First-principles data

[r2SCAN] HgCdO₂ (C2/m): unit cell volume = 129.7 Å³, number of formula units Z = 2
[HSE06] ordered Ti₀.₅Zr₀.₅MoSi (I4mm): unit cell volume (12 atoms) = 193.7 Å³
[r2SCAN] PbBi₂S₄ (Cmcm): unit cell volume = 736.4 Å³, number of formula units Z = 4
[rev-vdW-DF2] Ge₂TaSbTe₅ (P3m1): unit cell volume (Z = 1) = 256.7 Å³
[EAM (force field)] Co₆Pd₂Ni (C2/m): unit cell volume (18 atoms) = 217.9 Å³
[r2SCAN] cubic Laves phase lanthanum dialuminide: unit cell volume (24 atoms) = 538.1 Å³
[r2SCAN] Sr3ZrSe5 (C2/m): unit cell volume (144 atoms) = 4609 Å³
[PBE] Ca₃Ni₃Cu₅Sn₄ (P6₃mc): unit cell volume (30 atoms) = 549.3 Å³
[r2SCAN+SOC] GaBNP (Pmc2₁): unit cell volume = 94.46 Å³, number of formula units Z = 2
[r2SCAN] CsCl-type argentous fluoride: unit cell volume (2 atoms) = 26.36 Å³, volume per atom = 13.18 Å³
[SevenNet-l3i5 (machine-learned potential)] NaHTa₂O₆ (R3): unit cell volume (hexagonal axes, Z = 3) = 383.0 Å³
[PET-MAD-S 1.6 (machine-learned potential)] AgAlSe₂ (silver aluminium diselenide) (P4₂/m): unit cell volume = 236.8 Å³, number of atoms in the cell = 8, volume per atom = 29.60 Å³
[r2SCAN] Y₂Ni₃Al (P6₃/mmc): unit cell volume = 194.2 Å³, number of atoms in the cell = 12, volume per atom = 16.18 Å³
[PBEsol] ordered Sn₀.₂Ge₀.₁Si₀.₇ (R3m): unit cell volume (hexagonal axes) = 686.0 Å³, number of atoms in the cell = 30
[vdW-DF3-opt2] CaNiSn (P4/nmm): unit cell volume = 132.1 Å³, number of atoms in the cell = 6
[PBE] Y₃Pt₂Ga₉ (Immm): unit cell volume = 525.2 Å³, number of atoms in the cell = 28